formula, symmetry, system, theory, remark, result
ErRh3Si2, Imma, -, r2SCAN meta-GGA, -, mean Er Bader volume 15.6 Å^3; mean Rh Bader volume 18.3 Å^3; mean Si Bader volume 11.4 Å^3
calcite-type VBO3, "R-3c, no. 167", -, PBEsol+U, -, high-frequency dielectric constant 5.06; ionic dielectric constant 4.91; index of refraction 2.25; Δn 0.084; reflectance R (hν < Eg) 0.148; clamped-ion polarisability 6.13 Å³ per formula unit
AsS, P212121, "P substituting for S (site 1 of 2), 1 in 16", rVV10, -, substitution energy E_sub 1.50 eV
orthorhombic AlCo3Ti2, "Cmmm, no. 65", -, r2SCAN meta-GGA, "metallic, and in good metals electrons carry most of the heat", Pugh's ratio B/G 1.60; longitudinal sound velocity 6.95 km/s; sound velocity vT (shear mode) 4.06 km/s; mean acoustic wave velocity 4.50 km/s; Debye temperature θD 575 K; amorphous limit of the lattice thermal conductivity 1.5 W/m·K
cubic InBiBa2O6, "Fm-3m, no. 225", -, HSE06 hybrid DFT, -, computed Eg 0.89 eV
monoclinic Mo2VO8, "C2/m, no. 12", -, r2SCAN+rVV10, the magnetic order is undecided, net spin moment 0.09 μB per atom
amorphous 78.8SiO2-21.2B2O3 (mol%), -, -, r2SCAN+rVV10, a learned potential made the glass, 300 K min. thermal conductivity (Cahill-Pohl) 0.91 W/m·K; Cahill-Pohl minimum thermal conductivity at high temperature 1.0 W/m·K; longitudinal sound velocity vl 5.08 km/s; shear wave speed 2.92 km/s
wurtzite CdS, "P63mc, no. 186", -, r2SCAN+rVV10, -, square root of the per-axis mean-square displacement (MSD) of Cd at 298 K 0.137 Å; square root of the per-axis mean-square displacement (MSD) of S at 298 K 0.122 Å
tetragonal Rh4Ca2GeAs3, "P-4m2, no. 115", -, r2SCAN meta-GGA, -, As 4s PDOS per atom integrated over occupied states 1.6; EF-referenced center of mass of the occupied As 4s partial DOS -12.13 eV; As 4p PDOS per atom integrated over occupied states 3.7; EF-referenced center of mass of the occupied As 4p partial DOS -4.41 eV
amorphous La0.6Zr0.4O1.576N0.083, -, -, r2SCAN+rVV10, a learned potential made the glass, harmonic cV at 500 K 0.419 J/(g K); harmonic cV at 600 K 0.429 J/(g K)
Mg2InPN4, Pmn21, holes, HSE06 with spin–orbit coupling, -, "S (300 K, doping 1e+18 cm⁻³) 660 μV/K; S (300 K, doping 1e+19 cm⁻³) 462 μV/K; S (300 K, doping 1e+20 cm⁻³) 268 μV/K; S (300 K, doping 1e+21 cm⁻³) 90 μV/K"
tetragonal LaCa4Te5, "I4/mmm, no. 139", -, r2SCAN meta-GGA, -, volume 32.9 Å³ per atom